With r2SCAN with HSE06 band edges, we obtain for Co on Ti's site in Sr6TiO8 [Fm-3m] (remark: further charges may be stable) a (+2/+1) CTL above the VBM of 0.50 eV, a (+2/+1) CTL below the CBM of 4.25 eV, a (+1/0) CTL above the VBM of 1.25 eV, a (+1/0) CTL below the CBM of 3.50 eV, a (0/-1) CTL above the VBM of 1.96 eV and a (0/-1) CTL below the CBM of 2.79 eV.
Calculations on a Si-on-vanadium substitution in rhombohedral Cu$_3$VTe$_3$S [R3m, #160] with r2SCAN with HSE06 band edges yield a (0/-1) CTL above the VBM of 0.06 eV and a (0/-1) CTL below the CBM of 0.99 eV.
Calculations on a Mg-on-La substitution in rhombohedral LaOF with r2SCAN with HSE06 band edges (remark: further charges may be stable) yield a (0/-1) CTL above the VBM of 1.25 eV and a (0/-1) CTL below the CBM of 4.60 eV.
With HSE06, we obtain for a H interstitial in orthorhombic HoMoB$_4$ [Pbam, #55] (remark: 4f levels left out) a (+1/0) CTL above the VBM of 0.51 eV and a (+1/0) CTL below the CBM of 0.00 eV.
With HSE06, we obtain for S on P's site in BaP8 [P-1] (site 2i at 0.1 0.38 0.67) (remark: further charges may be stable) a (+1/-1) CTL above the VBM of 0.90 eV and a (+1/-1) CTL below the CBM of 0.54 eV.
Calculations on antisite Se on the Zn sublattice in cubic ordered ZnTe$_{0.25}$Se$_{0.75}$ [P$\bar{4}$3m, #215] with HSE06 yield a (+2/+1) CTL above the VBM of 0.12 eV, a (+2/+1) CTL below the CBM of 2.01 eV, a (+1/0) CTL above the VBM of 0.37 eV, a (+1/0) CTL below the CBM of 1.76 eV, a (0/-2) CTL above the VBM of 1.59 eV and a (0/-2) CTL below the CBM of 0.54 eV.
With DD-RSH-CAM, we obtain for antisite Al on the Sb sublattice in rhombohedral BaAl$_2$Sb$_2$O$_7$ [R32, #155] (remark: further charges may be stable) a (0/-2) CTL above the VBM of 5.54 eV and a (0/-2) CTL below the CBM of 0.25 eV.
Calculations on a P-on-C substitution in monoclinic C$_{22}$H$_{14}$ [P2$_1$, #4] (2a position with (x, y, z) = (0.4, 0.46, 0.58)) with HSE06 yield a (+1/0) CTL above the VBM of 0.66 eV, a (+1/0) CTL below the CBM of 2.31 eV, a (0/-1) CTL above the VBM of 2.52 eV and a (0/-1) CTL below the CBM of 0.45 eV.
With r2SCAN with HSE06 band edges, we obtain for Cr on Ga's site in Ga7AlP8 [F-43m] (site 4a at 0 0 0) a (+1/0) CTL above the VBM of 0.50 eV, a (+1/0) CTL below the CBM of 1.77 eV, a (0/-1) CTL above the VBM of 1.33 eV, a (0/-1) CTL below the CBM of 0.94 eV, a (-1/-2) CTL above the VBM of 1.97 eV and a (-1/-2) CTL below the CBM of 0.30 eV.
With r2SCAN+rVV10 with HSE06 band edges, we obtain for a H interstitial in tetragonal Ba$_2$OTe [P4/nmm, #129] a (+1/-1) CTL above the VBM of 2.05 eV.
With DD-RSH-CAM, we obtain for a Se vacancy defect in rhombohedral Sb$_2$TeSe$_2$ [R$\bar{3}$m, #166] (remark: further charges may be stable) a (+2/0) CTL above the VBM of 0.47 eV and a (+2/0) CTL below the CBM of 0.13 eV.
Calculations on a P-on-Si substitution in monoclinic Cu$_2$ZnSiTe$_3$S [Cm, #8] with r2SCAN with HSE06 band edges yield a (+1/0) CTL above the VBM of 0.49 eV, a (+1/0) CTL below the CBM of 0.61 eV, a (0/-1) CTL above the VBM of 0.75 eV and a (0/-1) CTL below the CBM of 0.35 eV.